First-principles data

PaPS in I4/mmm; r2SCAN; conventional cell volume 233.3 Å³; number of formula units Z 4; volume per atom 19.44 Å³
Co3PtN in Pm-3m; PBEsol; conventional cell volume (Z = 1) 52.71 Å³
Ra2CoPdO4 in I4/mmm; r2SCAN+U; conventional cell volume (16 atoms) 265.9 Å³
Rb2AuF in R-3m; WC; conventional cell volume (hexagonal axes, Z = 3) 350.7 Å³
MgAu2Al in P4/mmm; AM05; conventional cell volume 66.57 Å³; number of formula units Z 1; volume per atom 16.64 Å³
CaTi2GeO6 in Fm-3m; PBEsol; conventional cell volume (Z = 4) 453.8 Å³
Ga4PN3 in P63mc; PET-MAD-S 1.6 (machine-learned potential); conventional cell volume (Z = 2) 212.8 Å³
MnAlI3 in R-3; r2SCAN+U+rVV10; conventional cell volume (hexagonal axes, Z = 6) 1075 Å³
CaTiN2 in P4/nmm; PBE; conventional cell volume 109.1 Å³; number of formula units Z 2
Os4Be2Si3 in Amm2; r2SCAN; conventional cell volume (36 atoms) 427.7 Å³; volume per atom 11.88 Å³
V5Si3 in I4/mcm; optB88-vdW; conventional cell volume (32 atoms) 417.9 Å³
Cs2HfCl6 in Fm-3m; r2SCAN+rVV10; conventional cell volume (36 atoms) 1090 Å³
MgCdSe2 in P-4m2; PBEsol; conventional cell volume 108.6 Å³; number of formula units Z 1
CsRbPdC2 in P-3m1; r2SCAN+rVV10; conventional cell volume (10 atoms) 273.6 Å³; volume per atom 27.36 Å³
LiGaO2 in P4/mmm; PBE; conventional cell volume 34.63 Å³; number of atoms in the cell 4
MgSnO3 in Imma; rigid-ion Morse (force field); conventional cell volume (20 atoms) 227.2 Å³
AgCuHgI4 in P222; PBEsol; conventional cell volume (Z = 1) 230.2 Å³; volume per atom 32.89 Å³
TiGe2 in I4/mmm; PBEsol; conventional cell volume 94.44 Å³; number of formula units Z 2
Fe3PtB4 in Imm2; MACE-MPA-0 (machine-learned potential) (remark: doubtful: it relaxed to a cell whose proportions differ from the given one's by over 8%); conventional cell volume 139.2 Å³; number of formula units Z 2; volume per atom 8.701 Å³
Bi2SbTe2S in P-3m1; LDA; conventional cell volume (6 atoms) 171.1 Å³
InSbSe3 in Cmc21; rev-vdW-DF2; conventional cell volume 538.8 Å³; number of formula units Z 4; volume per atom 26.94 Å³
Lu3NbO7 in Cmmm; WC; conventional cell volume (22 atoms) 282.3 Å³
Sn3PbSi in R3m; vdW-DF-cx; conventional cell volume (hexagonal axes) 1011 Å³; number of formula units Z 6
SiO2 in Ama2; non-SCC DFTB (tight binding); conventional cell volume 339.5 Å³; number of formula units Z 8